| Formula | Symmetry | Functional | Result |
|---|---|---|---|
| strontium gallate (SrGa2O4) | Pnma, orthorhombic | r2SCAN | unit-cell volume 307.7 Å³; number of formula units Z 4; volume per atom 10.99 Å³ |
| Zr2Au3In3 | P-4m2, tetragonal | PET-MAD-S 1.6 (machine-learned potential) | volume of the conventional unit cell 160.0 Å³; number of atoms in the cell 8 |
| NbCuGe | P4/nmm, tetragonal | r2SCAN | unit cell volume (6 atoms) 88.32 Å³ |
| indium orthotantalate (InTaO4) | Pnc2, orthorhombic | r2SCAN+D3(BJ)+SOC | cell volume V (Z = 2) 144.0 Å³; volume per atom 12.00 Å³ |
| Cd2HgO3 | R-3m, rhombohedral | HSE06 | unit-cell volume (hexagonal axes) 273.4 Å³; number of atoms in the cell 18 |
| PtRhNiAl3 | P3m1 | vdW-DF-C09 | cell volume (6 atoms) 80.15 Å³ |
| AlBN2 | Cm, monoclinic | rev-vdW-DF2 | cell volume V (24 atoms) 225.5 Å³ |
| LaYCu2Se4 | P-3m1, trigonal | r2SCAN | volume of the unit cell (Z = 1) 250.0 Å³ |